| Formula | Symmetry | Theory | Result |
|---|---|---|---|
| carlinite (thallium(I) sulfide) | - | r2SCAN | volume of the unit cell (hexagonal axes) 2488 Å³; number of formula units Z 27 |
| zinc-blende InSb | F-43m | PBEsol | unit cell volume (Z = 4) 274.1 Å³ |
| Ce2Ir6Zn11 | R-3m | PBE | unit cell volume (hexagonal axes, 57 atoms) 926.8 Å³ |
| rock-salt LaN | Fm-3m | LDA | unit cell volume (8 atoms) 142.2 Å³; volume per atom 17.77 Å³ |
| mercurous fluoride | I4/mmm | PET-OMat (a learned potential that was trained on PBE), at its own relaxed structure and not DFT's | unit cell volume (8 atoms) 162.5 Å³; volume per atom 20.31 Å³ |
| Sc2TiN3 | I4/mmm | r2SCAN | unit cell volume (Z = 2) 127.9 Å³ |
| KNa5Te3 | I-4m2 | r2SCAN+rVV10 | volume of the conventional unit cell 609.1 Å³; number of atoms in the cell 18 |
| Cd2In3GaS8 | C2 | r2SCAN | cell volume V 706.7 Å³; number of atoms in the cell 28; volume per atom 25.24 Å³ |
| TaNbSe8 | P422 | PET-MAD-S 1.6 (machine-learned potential) | cell volume 230.1 Å³; number of formula units Z 1; volume per atom 23.01 Å³ |
| palladium silicide | P4/nmm | PET-OMat-S (machine-learned potential) | cell volume (Z = 2) 89.22 Å³ |
| CsCl-type ruthenium monosilicide | - | r2SCAN | unit cell volume 24.86 Å³; number of formula units Z 1; volume per atom 12.43 Å³ |
| CdHg5S2Te4 | P3m1 | Stillinger-Weber (force field) | conventional cell volume 366.7 Å³; number of formula units Z 1; volume per atom 30.56 Å³ |
| Mg2CdZnSe4 | Amm2 | r2SCAN+D4 | unit cell volume 411.5 Å³; number of atoms in the cell 16 |
| silicon | I4/mmm | PBEsol | conventional cell volume (2 atoms) 28.44 Å³; volume per atom 14.22 Å³ |
| Ag2TiTe3 | Cmc21 | PBEsol | unit-cell volume 720.8 Å³; number of atoms in the cell 24 |
| V3Mo3Ge2 | Pmm2 | PBEsol | volume of the conventional unit cell (8 atoms) 111.6 Å³ |